Sr2Mg3Au6 (R-3c)
functional: r2SCAN
mean Bader charge (Sr): 1.46 e
mean Bader charge (Mg): 1.52 e
mean Bader charge (Au): -1.24 e

Pd8PTe2 (#12)
functional: r2SCAN
mean Bader charge (Pd): -0.08 e
mean Bader charge (P): 0.14 e
mean Bader charge (Te): 0.25 e

intermetallic Mg2Ni3Rh (#194)
functional: r2SCAN
mean Bader charge (Mg): 1.60 e
mean Bader charge (Ni): -0.62 e
mean Bader charge (Rh): -1.34 e

intermetallic CaPdAl (#189)
functional: r2SCAN
mean Bader charge (Ca): 1.34 e
mean Bader charge (Pd): -2.12 e
mean Bader charge (Al): 0.78 e